First-principles data

| formula | space group | case | functional | remark | result |
|---|---|---|---|---|---|
| Nb$_4$AlC$_3$(0001)/BaSiN$_2$(010) interface | - | - | r²SCAN+rVV10 with HSE06 band edges | this method failed a lab check: a barrier's change between two metals on one substrate | electron barrier 3.69 eV; hole barrier 0.45 eV |
| Sc$_4$RhPt$_2$Ag | R$\bar{3}$m, no. 166 | - | r²SCAN | - | volume 17.9 Å³ per atom |
| non-crystalline Se$_{0.69}$Ge$_{0.26}$Si$_{0.05}$ | - | - | r²SCAN+rVV10 | a learned potential made the glass; its conductivities tend to be high | Cahill-Pohl minimum thermal conductivity at 300 K 0.25 W/(m K); Cahill-Pohl minimum thermal conductivity at high temperature 0.26 W/(m K); longitudinal speed of sound 2.15 km/s; transverse speed of sound 1.19 km/s |
| Ge$_3$O$_4$ | Pbam, no. 55 | at 300 K | r²SCAN | - | median free path (heat carriers) 39 nm; median speed (heat carriers) 3.0 km/s; median lifetime (heat carriers) 12 ps |
| non-crystalline Pb$_{0.4}$Bi$_{0.35}$Ga$_{0.25}$O$_{1.3}$ | - | - | r²SCAN+rVV10 | a learned potential made the glass; this method failed its lab check; its conductivities tend to be low | Allen-Feldman thermal conductivity at 300 K 0.390 W/(m K); thermal diffusivity at 300 K 0.204 mm²/s |
| FeAs2 | Pnnm | As vacancy | r²SCAN with HSE06 band edges | further charges may be stable | transition level above valence band (+2/+1) 0.51 eV; transition level below conduction band (+2/+1) 0.80 eV; transition level above valence band (+1/-1) 0.91 eV; transition level below conduction band (+1/-1) 0.40 eV |
| RhZnIn$_2$ | P6$_3$/mmc, no. 194 | - | r²SCAN | - | interband ε2 (0.5 eV) 12; interband ε2 (0.75 eV) 26; interband ε2 (1 eV) 18; interband ε2 (1.25 eV) 15; interband ε2 (1.5 eV) 13; interband ε2 (2 eV) 18 |
| KNa$_2$AsO$_4$ | I$\bar{4}$2m, no. 121 | - | Boltzmann equation in r²SCAN | - | share of the lattice thermal conductivity that is tunnelling between modes at 300 K by the Boltzmann equation in r2SCAN 15.00 %; ratio of the best direction's lattice thermal conductivity to the worst's at 300 K by the Boltzmann equation in r2SCAN 1.71; lattice thermal conductivity in its worst direction at 300 K by the Boltzmann equation in r2SCAN 1.60 W/(m K); mean width of the phonons, as a share of their frequency, at 300 K by the Boltzmann equation in r2SCAN 4.60 %; mean lattice thermal conductivity in r2SCAN at 300 K 2.4 W/(m K) |
| Cs$_2$LiBaBr$_5$ | Cmc2$_1$, no. 36 | - | r²SCAN+rVV10 | - | energy above hull 47 meV/atom; cohesive energy 3.53 eV/atom; density 3.91 g/cm³ |
| RbNp$_2$SbS$_8$ | Cm, no. 8 | - | r²SCAN+rVV10 | - | energy above hull 0.0 meV/atom; cohesive energy 4.43 eV/atom; density 5.10 g/cm³; formation energy with spin-orbit coupling -1.242 eV/atom |
| AgMg$_2$WO$_6$ | P1, no. 1 | - | HSE | - | calculated least direct gap 1.37 eV; calculated band gap with spin-orbit coupling 1.37 eV |
| Ta$_2$AuAl$_3$ | P6$_3$/mmc, no. 194 | - | r²SCAN | - | electrons per atom (filled shells, Ta 5d) 4.2; band centre from the Fermi level (filled shells, Ta 5d) -2.08 eV; electrons per atom (filled shells, Au 5d) 9.5; band centre from the Fermi level (filled shells, Au 5d) -6.54 eV; electrons per atom (filled shells, Al 3p) 2.4; band centre from the Fermi level (filled shells, Al 3p) -4.33 eV |
| TaVO$_5$(100) with an AlGa$_3$N$_4$(010) [wurtzite (11-20)] overlayer | - | - | r²SCAN+rVV10 with HSE06 band edges | - | valence offset (film less substrate) 1.92 eV; conduction offset (film less substrate) 2.16 eV |
| V$_4$ZnAlN$_2$ | P$\bar{6}$m2, no. 187 | - | r²SCAN | - | plasma frequency 2.31 eV; rms Fermi velocity 2.50 ×10⁵ m/s; resistivity times mean free path 25.4 ×10⁻¹⁶ Ω m²; lowest plasma frequency 0.78 eV; highest plasma frequency 2.77 eV; resistivity times mean free path along best axis 17.8 ×10⁻¹⁶ Ω m² |
| Sr6RhPd2 | P21/c | - | r²SCAN | - | calculated band gap 0.00 eV |
| Ca$_4$UN$_4$ | C2/m, no. 12 | - | r²SCAN | - | volume 17.1 Å³ per atom |
| Sn$_2$MoO$_7$ | P2$_1$, no. 4 | - | r²SCAN+rVV10 | - | calculated band gap 1.64 eV |
| BeAl$_2$SiN$_4$ | I$\bar{4}$2m, no. 121 | - | HSE | - | calculated band gap 4.69 eV |
| Ni2Ta9S6 | P-62m | - | r²SCAN | - | interband ε2 (3 eV) 12; interband ε2 (5 eV) 9.9 |
| α-tin selenide | - | Sb atom occupying a Sn lattice site, in the growth that favours it most | r²SCAN+rVV10 with HSE06 band edges | - | formation energy with Fermi level in mid gap 0.26 eV |
| V$_2$Cr$_2$Al | R$\bar{3}$m, no. 166 | - | r²SCAN+SOC | - | orbital moments (spins along c, V) -0.015 μB; orbital moments (spins along a, V) -0.022 μB |
| YSc$_2$Hf$_3$N$_6$ | C2/m, no. 12 | - | BEEF-vdW | - | density of states within about 0.4 eV of the Fermi level 0.244 states/eV per atom |
| Ca$_3$Pt$_3$CuAs$_4$ | Pmmm, no. 47 | - | r²SCAN | - | electrons per atom (filled shells, As 4p) 4.0; band centre from the Fermi level (filled shells, As 4p) -3.98 eV |
| Ru2GeAs | Pmc21 | - | r²SCAN | - | nearest neighbours (Ru–Ge) 2.47 Å; nearest neighbours (Ru–As) 2.48 Å |